Crystal, Symmetry, Case, Method, Result
Y4As3P, Cmmm, -, r²SCAN, elastic constant (C11) 158 GPa; elastic constant (C12) 28.3 GPa; elastic constant (C13) 63.9 GPa; elastic constant (C22) 194 GPa; elastic constant (C23) 28.5 GPa; elastic constant (C33) 157 GPa
Cu2CdGeTeS3, "Cm, monoclinic", Sb on the Ge site (SbGe), r²SCAN with HSE06 band edges, transition level above valence band (+1/0) 0.69 eV; transition level below conduction band (+1/0) 0.51 eV; transition level above valence band (0/-1) 1.03 eV; transition level below conduction band (0/-1) 0.18 eV